DFT results

crystal  space group  method  bulk modulus at 300 K [GPa]  heat capacity at constant pressure at 300 K [J/(mol K)]  specific heat at 300 K [J/(g K)]
La₄Ti₃O₁₂  R-3  r2SCAN meta-GGA  154  386  0.432
ilmenite-type MnGeO3  R-3  r2SCAN+U  173  94.5  0.538